Calculated properties

At the r2SCAN meta-GGA level, Hf$_2$ZrN$_2$ in #166 shows a ΔE$_{hull}$ of 0.0 meV/atom, an atomization energy per atom of 7.21 eV per atom, a Fermi-level density of states of 0.27 per eV per atom, a bare Sommerfeld coefficient of 3.20 mJ/(mol K²), a density of 11.24 g/cm³ and an energy of formation including the spin-orbit interaction of -1.616 eV per atom.
At the r2SCAN meta-GGA level, LaInGa$_2$ in #123 shows a ΔE$_{hull}$ of 158 meV/atom, an atomization energy per atom of 3.50 eV per atom, a Fermi-level density of states of 0.47 per eV per atom, a bare Sommerfeld coefficient of 4.48 mJ/(mol K²) and a density of 6.88 g/cm³.